- HfZrAg (P4/mmm): MACE-MPA-0 (machine-learned potential) unit-cell volume 126.1 Å³, number of atoms in the cell 6, volume per atom 21.01 Å³
- monoclinic AgAuS (P2$_1$/m): r²SCAN+D3(BJ) volume of the conventional unit cell (6 atoms) 131.4 Å³, volume per atom 21.89 Å³
- rhombohedral ordered In$_{0.4}$Al$_{0.6}$Sb (R3m): GGA-PBEsol volume of the unit cell (hexagonal axes, 30 atoms) 940.6 Å³
- cubic MnPd$_4$Cu$_3$ (Im-3m): r2SCAN meta-GGA unit cell volume 217.9 Å³, number of formula units Z 2
- hexagonal CoBe$_3$ (P6$_3$/mmc): r2SCAN meta-GGA unit cell volume 65.36 Å³, number of atoms in the cell 8
- monoclinic Mg$_2$Sc$_2$Se$_5$ (C2/m): r²SCAN+rVV10 unit cell volume (144 atoms) 3241 Å³
- monoclinic CaPb$_2$Br$_6$ (C2/m): rVV10 unit cell volume (18 atoms) 609.4 Å³, volume per atom 33.86 Å³
- Ag6Al2Ge2O9 (P1): r2SCAN meta-GGA unit-cell volume (Z = 1) 278.7 Å³, volume per atom 14.67 Å³
- monoclinic Cs$_2$In$_2$As$_2$O (C2/m): MACE-MPA-0 (machine-learned potential) unit cell volume (Z = 2) 428.8 Å³, volume per atom 30.63 Å³
- hexagonal ZrAl$_2$C$_2$ (P6$_3$/mmc): r2SCAN meta-GGA cell volume V 133.7 Å³, number of formula units Z 2, volume per atom 13.37 Å³
- α-LiAlO$_2$: GGA-PBE unit cell volume (hexagonal axes) 99.72 Å³, number of atoms in the cell 12
- monoclinic Ni$_{11}$IrTa$_6$Te$_{12}$ (Cm): r²SCAN+rVV10 volume of the unit cell 1201 Å³, number of formula units Z 2
- orthorhombic FrAg$_4$Br$_5$ (Immm): r2SCAN meta-GGA unit-cell volume (Z = 2) 592.9 Å³
- tetragonal MgRh$_2$Al (P4/mmm): MACE-MPA-0 (machine-learned potential) volume of the unit cell 57.57 Å³, number of atoms in the cell 4
- rhombohedral Ti$_3$Ru$_4$Al (R-3m): PET-MAD-S 1.6 (machine-learned potential) unit cell volume (hexagonal axes) 341.4 Å³, number of atoms in the cell 24
- monoclinic Pd$_3$AuZn$_6$ (P2$_1$/m): r2SCAN meta-GGA unit cell volume 286.8 Å³, number of atoms in the cell 20
- orthorhombic PtCu$_3$ (Pmm2): AM05 unit cell volume (4 atoms) 49.41 Å³
- Yb$_2$Ru$_2$O$_7$ pyrochlore: r2SCAN meta-GGA unit cell volume 1025 Å³, number of atoms in the cell 88
- CdZnSe2 (R3m): Stillinger-Weber (force field) cell volume V (hexagonal axes) 301.0 Å³, number of formula units Z 3, volume per atom 25.08 Å³
- VSbO5 (P212121): r²SCAN+U unit cell volume (Z = 4) 426.7 Å³, volume per atom 15.24 Å³
- trigonal InGa$_2$As$_2$Sb (P3m1): GGA-PBE conventional cell volume 167.2 Å³, number of atoms in the cell 6
- Cd3HgS3Se (P3m1): r2SCAN meta-GGA cell volume V 211.2 Å³, number of atoms in the cell 8
- URh3Be2 (P6/mmm): GGA-PBE unit cell volume 84.48 Å³, number of atoms in the cell 6
- hexagonal close-packed Ir: DFT-LDA conventional cell volume (2 atoms) 28.08 Å³
- rhombohedral Ga$_3$B$_2$P$_3$Sb$_2$ (R3m): GGA-PBEsol volume of the unit cell (hexagonal axes, Z = 3) 577.6 Å³, volume per atom 19.25 Å³
- cubic Zr$_7$Ni$_8$Sb$_8$ (F-43m): r2SCAN meta-GGA volume of the unit cell (Z = 4) 1795 Å³
- tetragonal ordered Zr$_{0.5}$Ti$_{0.5}$O$_2$ (I-4m2): WC unit-cell volume (12 atoms) 153.6 Å³
- orthorhombic CoPtNi$_2$ (Cmmm): GGA-PBEsol cell volume 94.19 Å³, number of atoms in the cell 8
- rhombohedral Sn$_2$HfZrO$_6$ (R3m): SevenNet-0 (machine-learned potential) cell volume V (hexagonal axes) 448.5 Å³, number of formula units Z 3
- tetragonal Nb$_5$Te$_2$ (I4/mmm): r²SCAN+rVV10 volume of the unit cell (Z = 2) 295.3 Å³
- orthorhombic Ag$_3$Sn (Imm2): optB88-vdW volume of the conventional unit cell (Z = 2) 157.7 Å³
- NdTe2 (P4/nmm): MACE-MPA-0 (machine-learned potential) unit-cell volume (Z = 2) 184.3 Å³